Calculated properties

Mo5VCu6AgO24 (P1, #1) was studied in r²SCAN+U with independent particles and r²SCAN+U's gap, at long wavelengths, where its static birefringence Δn (IPA) equals 0.118 and its static refractive index in the independent-particle approximation equals 2.24.
BiYCaSrO6 (P2_1, #4) was studied in r²SCAN with independent particles and HSE06's gap, at long wavelengths, where its static birefringence Δn (IPA) equals 0.015 and its static refractive index in the independent-particle approximation equals 1.98.
Within r²SCAN with independent particles and HSE06's gap, at long wavelengths, Ba2Sc2O5 (Pbam) is found to have a static birefringence Δn (IPA) of 0.019 and a static refractive index in the independent-particle approximation of 1.97.